Computed values

| Compound | Symmetry | Case | Theory | Remark | Seebeck coefficient S at T = 900 K and doping concentration 1e+18 cm⁻³ [μV/K] | Seebeck coefficient S at T = 900 K and doping concentration 1e+19 cm⁻³ [μV/K] | Seebeck coefficient S at T = 900 K and doping concentration 1e+20 cm⁻³ [μV/K] | Seebeck coefficient S at T = 900 K and doping concentration 1e+21 cm⁻³ [μV/K] |
|---|---|---|---|---|---|---|---|---|
| trigonal BaMg2Bi2 | P-3m1, trigonal | n-type conduction | r²SCAN+SOC | The undoped crystal's own electrons and holes change the coefficient by 10 μV/K or more up to 10¹⁸ per cm³ at 600 K and up to 10¹⁹ at 900 K, and the second set's often at heavier doping and lower temperature too. Those values hang on the gap, and on giving electrons and holes the same relaxation time. r2SCAN usually makes a gap too narrow. HSE06 gives these bands a gap of 0.50 eV | -91 | -370 | -279 | -109 |